Cs2CaCl2I2 (I4/mmm); r2SCAN meta-GGA; volume of the conventional unit cell: 576.8 Å³; number of formula units Z: 2; volume per atom: 41.20 Å³
Ti2AlN (P63/mmc); revPBE+D3; volume of the conventional unit cell: 100.2 Å³; number of formula units Z: 2; volume per atom: 12.52 Å³
chromic sulphate (R-3); r2SCAN+U; volume of the conventional unit cell (hexagonal axes, Z = 6): 1268 Å³
triiron carbide (P6322); OFR2; volume of the conventional unit cell: 79.20 Å³; number of atoms in the cell: 8; volume per atom: 9.900 Å³
YAuS2O8 (Amm2); DFT-LDA; volume of the conventional unit cell (Z = 2): 326.5 Å³
CaMg5GaSn (C2/c); r2SCAN meta-GGA; volume of the conventional unit cell (Z = 4): 779.4 Å³
LaSO (Cmce); vdW-DF3-opt2; volume of the conventional unit cell (24 atoms): 463.1 Å³
BaNbP2 (R-3m); PET-OMAD-S (machine-learned potential); volume of the conventional unit cell (hexagonal axes, Z = 3): 261.8 Å³; volume per atom: 21.82 Å³